DFT results

Rb2LiTiCl6 (C2/m)
functional: r2SCAN+U+rVV10
electron density-of-states effective mass: 7.6 mₑ
effective density of states for electrons at T = 300 K: 5.3e+20 cm⁻³
separation between the lowest conduction band and the next one of the same spin: 0.03 eV
hole effective mass: 46 mₑ
m*_DOS,h: 15 mₑ
300 K effective density of valence-band states NV: 1.5e+21 cm⁻³

Ga₇N₃As₄ (R3m), at 16 GPa
functional: PET-OMAD-S (machine-learned potential)
volume per atom: 15 Å³ per atom

WTlKF₆ (P-31c)
functional: DFT-HSE06
computed smallest direct gap: 2.02 eV

Cu₃Pt₂Mo₃ (R32)
functional: SCAN
remark: doubtful: it includes the strain energy of another functional's geometry
enthalpy of formation: 0.1 eV/atom

MgMoO4·H2O (P-1), interstitial Mg
functional: r2SCAN with HSE06 band edges
remark: further charges may be stable
trap level Et − Ev (+2/+1): 4.04 eV
trap depth Ec − Et (+2/+1): 1.65 eV
trap level Et − Ev (+1/0): 4.75 eV
trap depth Ec − Et (+1/0): 0.94 eV

Mg₄Na₂Cs₂Sb₃As (I4mm)
functional: DFT-HSE06
ρ: 3.529 g/cm3
average nearest-neighbor distance: 3.064 Å
lattice parameter a: 6.622 Å
cell parameter along the c axis: 18.23 Å
mean distance d_avg of the 8 nearest atoms from the Na site: 3.357 Å

IrNi₃Mg₂ (R-3m)
functional: DFT-r2SCAN
computed electronic band gap Eg with SOC included: 0.00 eV

Zn₃MgS₄ (P-43m)
functional: DFT-r2SCAN
enthalpy of formation: -1.2 eV/atom

Pt₈Pd (I4/mmm)
functional: DFT-r2SCAN
μ_0M_s: 0.25 T
degree of spin polarisation at the Fermi energy: -27 %

HfTe (P4/nmm)
functional: r2SCAN+rVV10
C_abs/V of a small sphere in water (400–700 nm): 11 μm²/μm³
C_abs/V of a small sphere in water (700–1350 nm): 7.8 μm²/μm³

Ni₄Zr₂HfSb₄ (I-42m), holes
functional: r2SCAN + SOC
remark: The undoped crystal's own electrons and holes change the coefficient by 10 μV/K or more up to 10¹⁸ per cm³ at 600 K and up to 10¹⁹ at 900 K, and the second set's often at heavier doping and lower temperature too. Those values, of which some even have their sign reversed, hang on the gap, and on giving electrons and holes the same relaxation time. HSE06 gives these bands a gap of 0.82 eV
Seebeck coefficient S at T = 300 K and doping concentration 1e+18 cm⁻³: 621 uV/K
Seebeck coefficient S at T = 300 K and doping concentration 1e+19 cm⁻³: 423 uV/K
Seebeck coefficient S at T = 300 K and doping concentration 1e+20 cm⁻³: 236 uV/K
Seebeck coefficient S at T = 300 K and doping concentration 1e+21 cm⁻³: 94 uV/K

ReY₂C₂ (Pnma), (101) surface plane
functional: DFT-r2SCAN
surface formation energy: 1.7 J/m2

AuGeSe₃ (C2/m)
functional: r2SCAN+rVV10
Au 5d partial density of states at the Fermi level per eV per Au atom: 0.43
Ge 4s partial density of states at the Fermi level per eV per Ge atom: 0.046
Ge 4p partial density of states at the Fermi level per eV per Ge atom: 0.066
Se 4p partial density of states at the Fermi level per eV per Se atom: 0.43

NiCeSb₂ (P2₁/m)
functional: DFT-r2SCAN
volume per atom: 24 Å³ per atom

chalcopyrite-type zinc tin phosphide, Sn self-interstitial (Snᵢ)
functional: r2SCAN with HSE06 band edges
trap level Et − Ev (+4/+3): 0.26 eV
trap depth Ec − Et (+4/+3): 1.42 eV

D024 Pt₃Zr, holes
functional: r2SCAN + SOC
remark: The undoped crystal's own electrons and holes change the coefficient by 10 μV/K or more up to 10²⁰ per cm³ at 300 K, up to 10²¹ at 600 K and up to 10²¹ at 900 K, and the second set's often at heavier doping and lower temperature too. Those values, of which some even have their sign reversed, hang on the overlap, and on giving electrons and holes the same relaxation time. HSE06 gives these bands no gap
Seebeck coefficient S at T = 300 K and doping concentration 1e+18 cm⁻³: -4 uV/K
Seebeck coefficient S at T = 300 K and doping concentration 1e+19 cm⁻³: -4 uV/K
Seebeck coefficient S at T = 300 K and doping concentration 1e+20 cm⁻³: -4 uV/K
Seebeck coefficient S at T = 300 K and doping concentration 1e+21 cm⁻³: 0 uV/K